First-principles data

crystal	space group	method	fraction of daylight transmitted by a 10-nm-thick film [%]	width of the energy range where the principal components of Re ε differ in sign [eV]	average interband contribution to Im(ε) in the 800–2500 nm range
CsH2Te	Cmcm	r²SCAN+rVV10	82	1.38	0.00